First-principles data

compound, space group, case, functional, remark, result
Pm-3m HfIr3(111) on C2/c Ta2O5(100), -, -, r2SCAN+rVV10 with HSE06 band edges, this method failed a lab check: a barrier's change between two metals on one substrate, φBn 1.22 eV; φBp 3.47 eV
C13H17ClN2O3S, #2, -, r2SCAN+rVV10, -, minimum H–N interatomic distance 1.02 Å; minimum C–H interatomic distance 1.08 Å; minimum C–O interatomic distance 1.22 Å; minimum C–N interatomic distance 1.34 Å; C–C nearest-neighbor distance 1.39 Å; minimum C–S interatomic distance 1.68 Å
Mg32GeSi15, Im-3m, -, r2SCANh, -, calculated band-gap energy 0.75 eV
EuAg2Si2, I4/mmm, -, r2SCAN+U, -, avg. spin mag. moment per Eu (own + induced) 7.02 μ_B
ZrS2, R-3m, -, SCAN+rVV10, -, calculated min. direct gap 1.901 eV
In2Ga7Te9, C2/m, Cd on In's site, "the study of a defect (r2SCAN+rVV10, along one configuration coordinate)", -, room-temperature linewidth of the acceptor emission band 0.21 eV; Huang-Rhys factor of the defect 7.2
zinc-blende MgSe, F-43m, -, PET-OMAD-S (machine-learned potential), -, atomic volume 26.2 Å³ per atom
Sc4Mn3Al16, P4/mmm, -, r2SCAN meta-GGA, -, largest magnetic moment from the spin density integrated over an atomic sphere 2.66 μ_B